Calculated properties

Calculations on copper germanide (Cu3Ge) (No. 194) with first-order quasi-harmonic phonons in HSE06 (with r2SCAN's k-mesh correction) yield a proportion of the positive thermal expansion contribution cancelled by negative-Grüneisen phonons at 300 K in HSE06 of 0.00 %.